Calculated properties

Within DFT-r2SCAN, calcium ruthenium copper germanide (Ca2RuCu3Ge4) in #115 is found to have a bulk modulus of 96 GPa.
Within DFT-r2SCAN, scandium gallium carbide (Sc3GaC) in #221 is found to have a bulk modulus of 108 GPa.
ScTiGa2 in P4/mmm was studied in DFT-r2SCAN, where its bulk modulus equals 102 GPa.
platinum palladium germanide (Pt2PdGe4) in #166 was studied in DFT-PBEsol, where its bulk modulus equals 140 GPa.
Within MACE-MPA-0 (machine-learned potential), ZrIrCuIn in F-43m is found to have a bulk modulus of 143 GPa.
intermetallic HfIrCu in #63 was studied in DFT-HSE06, where its bulk modulus equals 188 GPa.
scandium yttrium aluminum nitride (Sc2YAl2N5) in #160 was studied in DFT-PBEsol, where its bulk modulus equals 212 GPa.
Within DFT-r2SCAN, Pt6AsTe3 in #160 is found to have a bulk modulus of 65 GPa.
Cs2RbAsF6 in #225 was studied in vdW-DF3-opt1, where its bulk modulus equals 37 GPa.
C10H10BrClN2OS in P-1 was studied in r2SCAN+rVV10, where its bulk modulus equals 13 GPa.
Experiment gives InTaO4 (P2/c) a bulk modulus of 179 GPa (wolframite). wolframite InTaO4 in #13 was studied in PET-OMat, Reuss's bound at 300 K, on a structure that the potential relaxed and DFT didn't, where its bulk modulus equals 162 GPa.
manganese scandium hafnium nitride (MnSc3Hf3N8) in #166 was studied in DFT-r2SCAN, where its bulk modulus equals 225 GPa.